DFT results

Task: estimate the PET-OMat-S (machine-learned potential) result for Hg5Se4Te (I-4m2).
Answer: unit cell volume 640.3 Å³, number of atoms in the cell 20 and volume per atom 32.02 Å³

Q: What does DFT (PBEsol) give for TiRhAl₂ (#156)?
A: The cell volume is 60.70 Å³, the number of formula units Z is 1 and the volume per atom is 15.18 Å³.

Task: estimate the r2SCAN meta-GGA result for Mg₅CdBi₄ (#160).
Answer: conventional cell volume (hexagonal axes, 60 atoms) 1746 Å³ and volume per atom 29.10 Å³

Task: estimate the PET-OMat-S (machine-learned potential) result for Co2Pd2Ni3 (C2/m).
Answer: unit cell volume 170.9 Å³ and number of atoms in the cell 14

Task: estimate the DFT (PBEsol) result for CsNa₂AsSe₄ (#121).
Answer: unit-cell volume (16 atoms) 502.2 Å³

Q: What does AM05 give for YTiIr₂Al (#119)?
A: The unit cell volume is 180.3 Å³ and the number of formula units Z is 2.

Q: What does r2SCAN meta-GGA give for delafossite CuInO2 (R-3m)?
A: The volume of the conventional unit cell (hexagonal axes) is 165.1 Å³ and the number of formula units Z is 3.

Task: estimate the BLYP result for WMo (#11).
Answer: unit cell volume 66.40 Å³ and number of formula units Z 2

Q: What does r2SCAN meta-GGA give for Ta₃W₂Si₃ (#44)?
A: The conventional cell volume (Z = 2) is 253.8 Å³.

Task: estimate the HSE06 hybrid DFT result for MgZn₂O₃ (#9).
Answer: volume of the unit cell 285.4 Å³ and number of atoms in the cell 24

Task: estimate the r2SCAN meta-GGA result for Ca₂Mg₃N₄ (#194).
Answer: unit cell volume 228.2 Å³ and number of atoms in the cell 18

Task: estimate the r²SCAN+rVV10 result for Ba2Ga3Ge (P-6m2).
Answer: unit cell volume (Z = 1) 167.2 Å³

Q: What does r²SCAN+rVV10 give for CdCuO₂ (#129)?
A: The conventional cell volume is 99.71 Å³, the number of atoms in the cell is 8 and the volume per atom is 12.46 Å³.

Task: estimate the r2SCAN meta-GGA result for ZrOF (#123).
Answer: conventional cell volume (3 atoms) 40.08 Å³ and volume per atom 13.36 Å³

Task: estimate the r2SCAN meta-GGA result for CaNi3P2 (C2/m).
Answer: volume of the conventional unit cell (Z = 4) 328.8 Å³ and volume per atom 13.70 Å³

Q: What does PET-OMat-S (machine-learned potential) give for EuAuGe (#187) (remark: doubtful: it relaxed to a cell whose proportions differ from the given one's by over 8%)?
A: The cell volume V is 71.54 Å³, the number of formula units Z is 1 and the volume per atom is 23.85 Å³.